When Cu9Ag (space group P4/mmm) is calculated with DFT (r2SCAN), the shear modulus is 51.4 GPa, the Young's modulus is 139 GPa, the Poisson ratio is 0.35, the density is 9.36 g/cm³, the hydrostatic bulk modulus is 154 GPa and the universal anisotropy index is 1.7.
We ran DFT (r2SCAN) on IrNiSr (space group #74) and found that its shear modulus is 47.3 GPa, its Young's modulus is 125 GPa, its Poisson ratio is 0.33, its density is 10.5 g/cm³, its hydrostatic bulk modulus is 118 GPa and its universal anisotropy index is 0.17.
We ran DFT (r2SCAN) on Al8CaFe4 (space group #139) and found that its shear modulus is 81 GPa and its Young's modulus is 192 GPa.
When FeC6H2O4N2·2H2O (space group #2) is calculated with r²SCAN+rVV10, the shear modulus is 16.4 GPa, the Young's modulus is 42.4 GPa, the Poisson ratio is 0.29, the density is 2.24 g/cm³, the hydrostatic bulk modulus is 19.1 GPa and the universal anisotropy index is 8.7.
We ran r²SCAN+U on Ruddlesden-Popper Co2O7Sr3 and found that its shear modulus is 72.8 GPa, its Young's modulus is 184 GPa, its Poisson ratio is 0.27, its density is 5.52 g/cm³, its hydrostatic bulk modulus is 131 GPa and its universal anisotropy index is 0.05.
We ran r²SCAN+rVV10 on SbSe4Te (space group #10) and found that its shear modulus is 14.6 GPa, its Young's modulus is 38.3 GPa, its Poisson ratio is 0.31, its density is 5.79 g/cm³, its hydrostatic bulk modulus is 30.6 GPa and its universal anisotropy index is 2.2.
When Mg3TeO6 (magnesium orthotellurate) (space group #148) is calculated with DFT (r2SCAN), the shear modulus is 76.9 GPa, the Young's modulus is 194 GPa, the Poisson ratio is 0.26, the density is 4.47 g/cm³, the hydrostatic bulk modulus is 137 GPa and the universal anisotropy index is 0.48. In the lab, Mg3TeO6 (R-3) shows a density of 4.45 g/cm³ (single crystal, X-ray density, X-ray diffraction).
When La6Sb3P2Se (space group C2/m) is calculated with r²SCAN+rVV10, the shear modulus is 39.0 GPa, the Young's modulus is 97.9 GPa, the Poisson ratio is 0.26, the density is 5.95 g/cm³, the hydrostatic bulk modulus is 66.7 GPa and the universal anisotropy index is 1.2.
When YO(NO3) (space group Pcca) is calculated with r²SCAN+rVV10, the shear modulus is 42.3 GPa, the Young's modulus is 104 GPa, the Poisson ratio is 0.23, the density is 4.06 g/cm³, the hydrostatic bulk modulus is 57.9 GPa and the universal anisotropy index is 1.1.
We ran DFT (r2SCAN) on AlGe4La2Zn3 (space group #115) and found that its shear modulus is 28.0 GPa, its Young's modulus is 74.6 GPa, its Poisson ratio is 0.33, its density is 6.49 g/cm³, its hydrostatic bulk modulus is 75.0 GPa and its universal anisotropy index is 1.1.
When AlP (aluminum phosphide) (space group #136) is calculated with DFT (r2SCAN), the shear modulus is 34.9 GPa, the Young's modulus is 91.6 GPa, the Poisson ratio is 0.31, the density is 2.24 g/cm³, the hydrostatic bulk modulus is 81.5 GPa and the universal anisotropy index is 0.47. In the lab, AlP (F-43m) shows a bulk modulus of 95 GPa. In the lab, AlP (cubic, F-43m) shows a density of 2.4 g/cm³ (300 K).
We ran r²SCAN+rVV10 on AsIn3Se3 (space group #6) and found that its shear modulus is 17 GPa and its Young's modulus is 44 GPa.
When ordered Hf0.5Ti0.5Mo2 (space group #216) is calculated with DFT (r2SCAN), the shear modulus is 69.1 GPa, the Young's modulus is 186 GPa, the Poisson ratio is 0.35, the density is 9.71 g/cm³, the hydrostatic bulk modulus is 204 GPa and the universal anisotropy index is 0.09.
When Ir6Mg5Ti (space group #71) is calculated with DFT (r2SCAN), the shear modulus is 89.2 GPa, the Young's modulus is 228 GPa, the Poisson ratio is 0.28, the density is 12.5 g/cm³, the hydrostatic bulk modulus is 171 GPa and the universal anisotropy index is 0.25.
We ran DFT (r2SCAN) on Dy2AuAl6Si4 (space group R-3m) and found that its shear modulus is 52.4 GPa, its Young's modulus is 132 GPa, its Poisson ratio is 0.26, its density is 5.21 g/cm³, its hydrostatic bulk modulus is 91.3 GPa and its universal anisotropy index is 0.29.
We ran DFT (r2SCAN) on CoCr5Ga2 (space group #123) and found that its shear modulus is 95 GPa and its Young's modulus is 209 GPa.
We ran DFT (r2SCAN) on CrNi4 (space group I4/m) and found that its shear modulus is 101 GPa and its Young's modulus is 260 GPa.
When MgV4O8 (space group Cm) is calculated with r²SCAN+U, the shear modulus is 59.9 GPa, the Young's modulus is 157 GPa, the Poisson ratio is 0.31, the density is 3.96 g/cm³, the hydrostatic bulk modulus is 134 GPa and the universal anisotropy index is 0.51.
When FeH10C8O12 (space group #2) is calculated with r²SCAN+U+rVV10, the shear modulus is 17.8 GPa, the Young's modulus is 45.5 GPa, the Poisson ratio is 0.28, the density is 2.11 g/cm³, the hydrostatic bulk modulus is 23.4 GPa and the universal anisotropy index is 5.7.
We ran r²SCAN+U on double perovskite Ba2MnMoO6 (space group Fm-3m) and found that its shear modulus is 68 GPa and its Young's modulus is 175 GPa.
We ran DFT (r2SCAN) on BCaPt3 (space group #187) and found that its shear modulus is 65.6 GPa, its Young's modulus is 175 GPa, its Poisson ratio is 0.34, its density is 13.7 g/cm³, its hydrostatic bulk modulus is 177 GPa and its universal anisotropy index is 3.0.
We ran r²SCAN+rVV10 on AcKTe2 (space group #194) and found that its shear modulus is 15 GPa and its Young's modulus is 38 GPa.
We ran r²SCAN+rVV10 on C24H22Na2O12P4 (space group #2) and found that its shear modulus is 10.4 GPa, its Young's modulus is 27.8 GPa, its Poisson ratio is 0.34, its density is 1.81 g/cm³, its hydrostatic bulk modulus is 23.3 GPa and its universal anisotropy index is 4.9.
We ran DFT (r2SCAN) on BaBi3Fe3O12Ti (space group #146) and found that its shear modulus is 39 GPa and its Young's modulus is 105 GPa.
When Y2Al3Ge (space group R-3m) is calculated with DFT (r2SCAN), the shear modulus is 67 GPa and the Young's modulus is 160 GPa.
We ran r²SCAN+rVV10 on GaInSSe (space group #156) and found that its shear modulus is 17.2 GPa, its Young's modulus is 43.3 GPa, its Poisson ratio is 0.26, its density is 4.84 g/cm³, its hydrostatic bulk modulus is 25.4 GPa and its universal anisotropy index is 2.9.
When GeMgNiO4 (space group #74) is calculated with r²SCAN+U, the shear modulus is 79.4 GPa, the Young's modulus is 207 GPa, the Poisson ratio is 0.30, the density is 5.06 g/cm³, the hydrostatic bulk modulus is 177 GPa and the universal anisotropy index is 1.1.
When SnGeSe2 (space group Pmc21) is calculated with r²SCAN+rVV10, the shear modulus is 21 GPa and the Young's modulus is 50 GPa.
When BeMgTe4Zn2 (space group #82) is calculated with DFT (r2SCAN), the shear modulus is 24 GPa and the Young's modulus is 61 GPa.
When Cd2MgSe3 (space group #36) is calculated with DFT (r2SCAN), the shear modulus is 16 GPa and the Young's modulus is 42 GPa.
When AuBa6IrPt2 (space group #146) is calculated with DFT (r2SCAN), the shear modulus is 10.4 GPa, the Young's modulus is 27.7 GPa, the Poisson ratio is 0.33, the density is 6.75 g/cm³, the hydrostatic bulk modulus is 27.4 GPa and the universal anisotropy index is 0.23.
We ran r²SCAN+rVV10 on InLi3O3 (space group #1) and found that its shear modulus is 64 GPa and its Young's modulus is 161 GPa.